Simulation summary

| compound | symmetry | functional | result |
|---|---|---|---|
| NiTa2Se6 | No. 12 | r2SCAN+rVV10 | electric field gradient Vzz at Ni -9.14 ×10²¹ V/m²; asymmetry parameter of the electric field gradient at Ni 0.17; magnitude of CQ(Ni) 35.8 MHz; maximum nickel nuclear quadrupole resonance (NQR) frequency 18.0 MHz; electric field gradient Vzz at Ta -9.11 ×10²¹ V/m²; asymmetry parameter of the electric field gradient at Ta 0.89 |
| SnMgTe2 | No. 156 | r2SCAN+rVV10 | electric field gradient Vzz at Mg 0.169 ×10²¹ V/m²; asymmetry parameter of the electric field gradient at Mg 0.00; magnitude of CQ(Mg) 0.815 MHz; maximum magnesium nuclear quadrupole resonance (NQR) frequency 0.244 MHz; electric field gradient Vzz at Sn -2.59 ×10²¹ V/m²; asymmetry parameter of the electric field gradient at Sn 0.00 |
| Sc2Ir5Sb | Pbam | r²SCAN | electric field gradient Vzz at Sc -1.53 ×10²¹ V/m²; asymmetry parameter of the electric field gradient at Sc 0.23; magnitude of CQ(Sc) 8.12 MHz; maximum scandium nuclear quadrupole resonance (NQR) frequency 1.73 MHz; electric field gradient Vzz at Sb -9.11 ×10²¹ V/m²; asymmetry parameter of the electric field gradient at Sb 0.60 |
| MgCrON | P4/mmm | r²SCAN | electric field gradient Vzz at N 3.15 ×10²¹ V/m²; asymmetry parameter of the electric field gradient at N 0.00; magnitude of CQ(N) 1.56 MHz; maximum nitrogen nuclear quadrupole resonance (NQR) frequency 1.17 MHz |
| AlZn8Ag4 | No. 25 | r²SCAN | electric field gradient Vzz at Al 1.64 ×10²¹ V/m²; asymmetry parameter of the electric field gradient at Al 0.09; magnitude of CQ(Al) 5.80 MHz; maximum aluminum nuclear quadrupole resonance (NQR) frequency 1.74 MHz |
| CeAg2K3Cl9 | No. 164 | r2SCAN+rVV10 | electric field gradient Vzz at Ag 0.54 ×10²¹ V/m²; asymmetry parameter of the electric field gradient at Ag 0.00 |
| Sn2AlSr | No. 11 | r²SCAN | electric field gradient Vzz at Sr 2.20 ×10²¹ V/m²; asymmetry parameter of the electric field gradient at Sr 0.35; magnitude of CQ(Sr) 16.2 MHz; maximum strontium nuclear quadrupole resonance (NQR) frequency 2.68 MHz; electric field gradient Vzz at Al 1.33 ×10²¹ V/m²; asymmetry parameter of the electric field gradient at Al 0.61 |
| GaZn6AgBa2 | No. 12 | r²SCAN | electric field gradient Vzz at Ba -6.77 ×10²¹ V/m²; asymmetry parameter of the electric field gradient at Ba 0.23; magnitude of CQ(Ba) 38.6 MHz; maximum barium nuclear quadrupole resonance (NQR) frequency 19.5 MHz; electric field gradient Vzz at Ag -8.10 ×10²¹ V/m²; asymmetry parameter of the electric field gradient at Ag 0.62 |
| ZnRuSrP | No. 129 | r²SCAN | electric field gradient Vzz at P -1.78 ×10²¹ V/m²; asymmetry parameter of the electric field gradient at P 0.00 |
| IrSn4 | I41/acd | r²SCAN | electric field gradient Vzz at Sn 12.5 ×10²¹ V/m²; asymmetry parameter of the electric field gradient at Sn 0.68 |
| C12H16Br4CuN2 | No. 2 | r2SCAN+rVV10 | electric field gradient Vzz at Cu -13.5 ×10²¹ V/m²; asymmetry parameter of the electric field gradient at Cu 0.42; magnitude of CQ(Cu) 72.0 MHz; maximum copper nuclear quadrupole resonance (NQR) frequency 37.1 MHz |
| PaGdTe4 | No. 44 | r2SCAN+rVV10 | electric field gradient Vzz at Gd 4.70 ×10²¹ V/m²; asymmetry parameter of the electric field gradient at Gd 0.77; magnitude of CQ(Gd) 144 MHz; maximum gadolinium nuclear quadrupole resonance (NQR) frequency 78.9 MHz |